Crystal; Space group; Theory; Remark; Net moment per formula unit [μB]
CuCl3; C2/m; PBEsol+SOC; -; 0.00
HfCuSiAs; P4/nmm; r²SCAN; -; 0.00
Pa3SmNd2O12; No. 70; r²SCAN; 4f moments left out; 0.00
Li2CoTi4O20P4; No. 1; r2SCAN+U; the magnetic order is undecided; 3.00
NiSiF6; No. 148; r2SCAN+U; -; 2.0
MnCl2; C2/m; rSCAN; -; 0.00
Li24CaMn3Cl32; I4/mmm; r2SCAN+U; the magnetic order is undecided; 5.00
TaNi2PO7; No. 8; HISS; not the ground state; 4.00
BiNa2Rb; No. 59; r2SCAN+rVV10; -; 0.00
GdTl3; Pm-3m; WC; other calculations of this phase find no net moment; 7.02
TiCu2Zn4; Cmmm; r²SCAN; -; 0.00
TaGaCs2Se4S; No. 12; r2SCAN+rVV10; -; 0.00